Calculated properties

nickel gold selenide (NiAuSe2) (R-3m, no. 166)
functional: r2SCAN
ρλ along the worst axis: 128 ×10⁻¹⁶ Ω m²

Y3PdAu2In3 (P-62m)
functional: r2SCAN
ρλ along the worst axis: 38.0 ×10⁻¹⁶ Ω m²

lanthanum cobalt germanide (LaCo2Ge2) (I4/mmm, no. 139)
functional: r2SCAN
ρλ along the worst axis: 19.6 ×10⁻¹⁶ Ω m²

vanadium phosphide (V3P2) (P4/m, no. 83)
functional: r2SCAN
ρλ along the worst axis: 36.9 ×10⁻¹⁶ Ω m²
charge-current spin polarization Pj: 16 %

rhodium chromium antimonide (Rh2CrSb) (I4/mmm, no. 139)
functional: r2SCAN
ρλ along the worst axis: 26.8 ×10⁻¹⁶ Ω m²

CaAu4Sn5 (Immm)
functional: r2SCAN
ρλ along the worst axis: 28.0 ×10⁻¹⁶ Ω m²

yttrium aluminum germanide (Y2AlGe3) (Pnma, no. 62)
functional: r2SCAN
ρλ along the worst axis: 56.4 ×10⁻¹⁶ Ω m²

ScFe3Ge2 (P6/mmm)
functional: r2SCAN
ρλ along the worst axis: 60.7 ×10⁻¹⁶ Ω m²

intermetallic Ti4Mo3Pd (Pmmm, no. 47)
functional: r2SCAN
ρλ along the worst axis: 11.6 ×10⁻¹⁶ Ω m²

intermetallic Ag5Zn2Sn (Immm, no. 71)
functional: r2SCAN
ρλ along the worst axis: 12.4 ×10⁻¹⁶ Ω m²

intermetallic BaPt2Al2 (P2_1/c, no. 14)
functional: r2SCAN
ρλ along the worst axis: 46.0 ×10⁻¹⁶ Ω m²

Y2MnPt3Ga4 (P-4m2)
functional: r2SCAN
ρλ along the worst axis: 44.4 ×10⁻¹⁶ Ω m²

intermetallic HfPt5Zn4 (P4/mmm, no. 123)
functional: r2SCAN
ρλ along the worst axis: 19.2 ×10⁻¹⁶ Ω m²

C4 Hf8 N1 (R-3m, no. 166)
functional: r2SCAN
ρλ along the worst axis: 32.7 ×10⁻¹⁶ Ω m²

intermetallic Y2Zn2Al3 (Cmcm, no. 63)
functional: r2SCAN
ρλ along the worst axis: 42.9 ×10⁻¹⁶ Ω m²

ScAuGa2 (Cmcm)
functional: r2SCAN
ρλ along the worst axis: 20.5 ×10⁻¹⁶ Ω m²

VNi4Zn (C2/m)
functional: r2SCAN
ρλ along the worst axis: 14.8 ×10⁻¹⁶ Ω m²

intermetallic FeIrPd (P4/nmm, no. 129)
functional: r2SCAN
ρλ along the worst axis: 21.1 ×10⁻¹⁶ Ω m²

lanthanum yttrium telluride (La2YTe4) (I-42d, no. 122)
functional: r²SCAN+rVV10
ρλ along the worst axis: 30.4 ×10⁻¹⁶ Ω m²

hafnium gallium nitride (Hf2GaN) (R3m, no. 160)
functional: r2SCAN
ρλ along the worst axis: 24.3 ×10⁻¹⁶ Ω m²

intermetallic Hf2Ni3Sn2 (R3m, no. 160)
functional: r2SCAN
ρλ along the worst axis: 26.5 ×10⁻¹⁶ Ω m²

lanthanum magnesium zirconium oxide (La2MgZrO) (P4/mmm, no. 123)
functional: r2SCAN
ρλ along the worst axis: 22.3 ×10⁻¹⁶ Ω m²

Au2 La6 N1 S1 (P2_1/c, no. 14)
functional: r²SCAN+rVV10
ρλ along the worst axis: 42.0 ×10⁻¹⁶ Ω m²
charge-current spin polarization Pj: 4 %

intermetallic CaMg3Zn8 (P3m1, no. 156)
functional: r2SCAN
ρλ along the worst axis: 18.7 ×10⁻¹⁶ Ω m²